| Formula | Symmetry | Theory | Result |
|---|---|---|---|
| VFeRuIr | Pmmm | r2SCAN + spin-orbit coupling | anisotropy constant K 1.77 MJ/m³; magnetic anisotropy energy (MAE) 0.58 meV per magnetic atom |
| Sc3Co7Zn2 | R-3m | r2SCAN + spin-orbit coupling | anisotropy constant K 0.80 MJ/m³; magnetic anisotropy energy (MAE) 0.12 meV per magnetic atom; anisotropy field B_a 3.1 T; dimensionless magnetic hardness (κ) 1.57; BH_max limit 82 kJ/m³; spin magnetization 0.64 T |
| NiRh4Al3 | P4/mmm | r2SCAN + spin-orbit coupling | anisotropy constant K 0.21 MJ/m³; magnetic anisotropy energy (MAE) 0.14 meV per magnetic atom; anisotropy field B_a 2.6 T; dimensionless magnetic hardness (κ) 2.48; BH_max limit 9 kJ/m³; spin magnetization 0.21 T |
| MnCo3Ge2 | P-3m1 | r2SCAN + spin-orbit coupling | anisotropy constant K -0.21 MJ/m³; magnetic anisotropy energy (MAE) -0.024 meV per magnetic atom; spin magnetization 1.02 T |
| Na2Mn2OSe2 | I4/mmm | r2SCAN + spin-orbit coupling | anisotropy constant K 0.19 MJ/m³; magnetic anisotropy energy (MAE) 0.076 meV per magnetic atom |
| KScCrBr6 | C2/c | r2SCAN + spin-orbit coupling | anisotropy constant K 0.097 MJ/m³; magnetic anisotropy energy (MAE) 0.17 meV per magnetic atom; spin magnetization 0.16 T |
| CrGeNbO6 | P42nm | r2SCAN + spin-orbit coupling | anisotropy constant K -0.11 MJ/m³; magnetic anisotropy energy (MAE) -0.066 meV per magnetic atom |
| Ti2Co3Ga | P-3m1 | r2SCAN + spin-orbit coupling | anisotropy constant K 0.046 MJ/m³; magnetic anisotropy energy (MAE) 0.0073 meV per magnetic atom; anisotropy field B_a 0.38 T; dimensionless magnetic hardness (κ) 0.78; BH_max limit 19 kJ/m³; spin magnetization 0.31 T |
| Mg2VF6 | P42/mnm | r2SCAN + spin-orbit coupling | anisotropy constant K -0.049 MJ/m³; magnetic anisotropy energy (MAE) -0.032 meV per magnetic atom; spin magnetization 0.34 T |
| ZnFeF5·2H2O | Imma | r2SCAN + spin-orbit coupling | anisotropy constant K 0.0036 MJ/m³; magnetic anisotropy energy (MAE) 0.0029 meV per magnetic atom |
| Sr3Mn2Cu2P4 | P-3m1 | r2SCAN + spin-orbit coupling | anisotropy constant K -0.20 MJ/m³; magnetic anisotropy energy (MAE) -0.14 meV per magnetic atom |
| Fe2NiCuN | P4/mmm | r2SCAN + spin-orbit coupling | anisotropy constant K 1.89 MJ/m³; magnetic anisotropy energy (MAE) 0.31 meV per magnetic atom; anisotropy field B_a 3.7 T; dimensionless magnetic hardness (κ) 1.21; BH_max limit 320 kJ/m³; spin magnetization 1.27 T |
| Fr2NaCrCl6 | Fm-3m | r2SCAN + spin-orbit coupling | anisotropy constant K -0.0021 MJ/m³; magnetic anisotropy energy (MAE) -0.0036 meV per magnetic atom |
| TaVRu | I4mm | r2SCAN + spin-orbit coupling | anisotropy constant K -2.15 MJ/m³; magnetic anisotropy energy (MAE) -0.60 meV per magnetic atom |
| CrRh5As | P4/mmm | r2SCAN + spin-orbit coupling | anisotropy constant K -0.050 MJ/m³ |
| MnNiPd2 | I4/mmm | r2SCAN + spin-orbit coupling | anisotropy constant K 2.14 MJ/m³; magnetic anisotropy energy (MAE) 0.37 meV per magnetic atom |
| MnPt2 | I41/amd | r2SCAN + spin-orbit coupling | anisotropy constant K -2.08 MJ/m³; magnetic anisotropy energy (MAE) -0.58 meV per magnetic atom |
| Sr3MnHf2O9 | P-3m1 | r2SCAN + spin-orbit coupling | anisotropy constant K 0.0078 MJ/m³; magnetic anisotropy energy (MAE) 0.0094 meV per magnetic atom |
| LaZr2Co9 | R-3m | r2SCAN + spin-orbit coupling | anisotropy constant K 0.54 MJ/m³; magnetic anisotropy energy (MAE) 0.064 meV per magnetic atom; anisotropy field B_a 1.7 T; dimensionless magnetic hardness (κ) 1.03; BH_max limit 129 kJ/m³; spin magnetization 0.81 T |
| Fe7Ge3 | C2/m | r2SCAN + spin-orbit coupling | anisotropy constant K 0.41 MJ/m³; magnetic anisotropy energy (MAE) 0.045 meV per magnetic atom; anisotropy field B_a 0.60 T; dimensionless magnetic hardness (κ) 0.42; BH_max limit 526 kJ/m³; spin magnetization 1.70 T |
| W2Mn3Si | P63/mmc | r2SCAN + spin-orbit coupling | anisotropy constant K 6.32 MJ/m³; magnetic anisotropy energy (MAE) 1.0 meV per magnetic atom |
| Fe(SO4)2 | C2/m | r2SCAN + spin-orbit coupling | anisotropy constant K 0.95 MJ/m³; magnetic anisotropy energy (MAE) 0.82 meV per magnetic atom |
| Hf2CoPt9 | P4/mmm | r2SCAN + spin-orbit coupling | anisotropy constant K 0.57 MJ/m³; magnetic anisotropy energy (MAE) 0.66 meV per magnetic atom |